DFT results

Compound, Space group, Theory, Remark, Result
ThZr5Cd2, P4/mmm, r²SCAN+rVV10, -, volume of the unit cell 183.4 Å³; number of formula units Z 1
rhombohedral In2CS, "R3m, rhombohedral", PET-MAD-S 1.6 (machine-learned potential), -, "cell volume (hexagonal axes, Z = 3) 250.8 Å³"
fluorite-type cobalt disilicide, -, LDA, -, unit cell volume 147.7 Å³; number of formula units Z 4
C18H19Br2FeN6O3S2, Cc, optPBE-vdW, doubtful, cell volume V 2350 Å³; number of atoms in the cell 204
rhombohedral GaCdAsSe, "R3m, rhombohedral", HSE06, -, cell volume V (hexagonal axes) 307.6 Å³; number of formula units Z 3
tetragonal aluminum telluride (Al2Te3), "I4_1md, tetragonal", MS1, -, volume of the unit cell 733.4 Å³; number of formula units Z 4
1T-Sc2CCl2, -, r²SCAN+rVV10, -, conventional cell volume 90.15 Å³; number of atoms in the cell 5; volume per atom 18.03 Å³
tetragonal hafnium germanate (HfGeO4), "I4_1/amd, tetragonal", PBEsol+U, -, volume of the unit cell (Z = 4) 278.3 Å³; volume per atom 11.60 Å³
rhombohedral Zn2SSe, "R-3m, rhombohedral", PBEsol, -, conventional cell volume (hexagonal axes) 203.8 Å³; number of formula units Z 3
KBiZr2O6, P4/mmm, PBEsol, -, unit cell volume (Z = 1) 139.2 Å³
RbCsAg3AuSb2, Cm, r2SCAN, -, cell volume (Z = 2) 604.2 Å³
cubic RhIrW6, "Pm-3, cubic", HISS+SOC, -, volume of the conventional unit cell 122.4 Å³; number of formula units Z 1
InBPSb, R3m, vdW-DF-C09, -, "volume of the conventional unit cell (hexagonal axes, Z = 3) 265.4 Å³"
Ta6Ru7, R-3m, PET-MAD-S 1.6 (machine-learned potential), -, volume of the unit cell (hexagonal axes) 619.0 Å³; number of formula units Z 3
rutile magnesium fluoride, "P4_2/mnm, tetragonal", AM05, -, volume of the conventional unit cell (Z = 2) 67.01 Å³
orthorhombic Nb2TaZrHfN5, "Imm2, orthorhombic", PBE, -, unit cell volume 224.7 Å³; number of atoms in the cell 20
GdNiGe, P63/mmc, PBEsol, -, volume of the unit cell (Z = 2) 108.4 Å³
trigonal SnSi3, "P3m1, trigonal", r2SCAN, -, cell volume V 93.83 Å³; number of formula units Z 1
tetragonal AgY2In, "P4/mmm, tetragonal", HSE06, -, volume of the unit cell (Z = 1) 101.8 Å³
orthorhombic YLiB, "Cmcm, orthorhombic", r2SCAN, -, conventional cell volume 230.0 Å³; number of atoms in the cell 12; volume per atom 19.17 Å³
rhombohedral CaB2PtO6, "R-3, rhombohedral", PBE, -, "cell volume (hexagonal axes, 30 atoms) 329.3 Å³"
orthorhombic Rh2TiHfBa2Sb4, "C222, orthorhombic", LDA, -, conventional cell volume 500.9 Å³; number of atoms in the cell 20
rhombohedral CrNaTe2, "R-3m, rhombohedral", SevenNet-0 (machine-learned potential), -, "unit cell volume (hexagonal axes, Z = 3) 319.5 Å³; volume per atom 26.63 Å³"
telluronevskite (Bi3TeSe2), -, r²SCAN+rVV10, -, volume of the unit cell 380.3 Å³; number of formula units Z 2
monoclinic TiZrSe3Te, "Cm, monoclinic", rev-vdW-DF2, -, unit cell volume 295.8 Å³; number of formula units Z 2
orthorhombic CoNa3O4, "Pmn2_1, orthorhombic", r²SCAN+U, -, unit cell volume 232.0 Å³; number of formula units Z 2
hexagonal lanthanum chloride, -, LDA, -, cell volume (Z = 2) 198.3 Å³
hexagonal CuAg3, "P6_3/mmc, hexagonal", HSE06, -, volume of the unit cell 131.5 Å³; number of formula units Z 2
monoclinic SnMgSi2O7, "C2, monoclinic", PBE, -, unit cell volume (Z = 2) 255.6 Å³; volume per atom 11.62 Å³
hexagonal SnSeTe, "P6_3mc, hexagonal", r²SCAN+rVV10, -, cell volume 167.3 Å³; number of atoms in the cell 6
Li5Sc4TiIr4InSn5, I-4, r2SCAN, -, conventional cell volume 685.6 Å³; number of atoms in the cell 40
orthorhombic EuSi6, "Cmcm, orthorhombic", PET-OMat-S (machine-learned potential), -, volume of the conventional unit cell 524.6 Å³; number of formula units Z 4